| compound | space group | system | method | result | observed |
|---|---|---|---|---|---|
| Ra2MnO4 | #42 | - | r²SCAN | net magnetic moment μ 0.00 μB per atom | - |
| Ca2CuO2F2 | I4/mmm | - | r²SCAN | crystal density 4.09 g cm⁻³; energy of cohesion 5.17 eV atom⁻¹ | - |
| Ca2H3Br | R-3m | - | r2SCAN+rVV10 | crystal density 2.91 g cm⁻³; E_hull (compound itself excluded from the hull) 141 meV atom⁻¹; energy of cohesion 3.14 eV atom⁻¹ | - |
| AlTe | #194 | - | rev-vdW-DF2 | crystal density 4.09 g cm⁻³; E_hull (compound itself excluded from the hull) -12 meV atom⁻¹ | - |
| 6H-SiC | P63mc | +3% uniaxial strain along [0001] | PBEsol | lowest optical-branch frequency at the BZ center (negative for an imaginary mode) 138.1 1/cm; mean κ_lat (T = 300 K) 293.9 W/m-K; κph(300 K) perpendicular to the c axis 335.7 W/m-K; κL along the c axis at 300 K 210.4 W/m-K; κl,avg (300 K, no isotope scattering) 330.0 W/m-K | SiC (6H, P63mc): thermal conductivity 4.9 W/(cm K), or 490 W/(m K) (single crystal, in the basal plane, 300 K, n-type, N impurity 1e17 per cm3, longitudinal heat flow); unstrained SiC (6H, P63mc): thermal conductivity 4.9 W/(cm K) (298 K), thermal conductivity 273 W/(m K) (single crystal, along c, 300 K, semi-insulating) |
| hexagonal Co2P | - | - | LDA (VWN) | net magnetic moment μ 0.32 μB per atom | - |
| KYOsH6 | #216 | - | r²SCAN | volume per atom 10.9 Å^3/atom | - |
| rock-salt MgS | Fm-3m | - | vdW-DF-cx | electron effective mass 0.33 m_0 | - |